Simulation summary

DFT-r2SCAN run on monoclinic Ca₃O₆W in No. 14 finished: rate of change of the top mode's frequency with pressure = 4.7 cm-1/GPa, mode Grüneisen parameter γ of the highest optical phonon = 0.76, lowest mode Grüneisen constant from 50 cm-1 upwards = 0.2, bulk modulus B = 131 GPa